Calculated properties

At the r2SCAN meta-GGA level, ScGe<sub>3</sub> [#63] shows a plasma energy (a) of 6.0 eV, a plasma energy (b) of 3.5 eV and a plasma energy (c) of 6.2 eV.
At the r2SCAN meta-GGA level, Heusler LuCu2In [Fm-3m] shows a plasma energy of 5.3 eV, a root mean square Fermi speed of 0.73 ×10⁶ m/s, a states of both spins at Fermi level of 0.35 per eV per atom, an electron phonon coupling lambda of 0.32, a transport electron phonon coupling of 0.35 and a phonon energy below which half of the transport coupling lies of 10 meV.
According to r2SCAN meta-GGA, La<sub>10</sub>Sn<sub>4</sub>O<sub>3</sub> [#139] has a plasma energy (a) of 3.7 eV and a plasma energy (c) of 1.9 eV.
According to PBEsol + spin-orbit coupling, Zr<sub>6</sub>Bi<sub>2</sub>P [#189] has a plasma energy of 2.2 eV, a root mean square Fermi speed of 0.22 ×10⁶ m/s, a states of both spins at Fermi level of 0.80 per eV per atom, an electron phonon coupling lambda of 0.63, a transport electron phonon coupling of 0.63 and a phonon energy below which half of the transport coupling lies of 16 meV.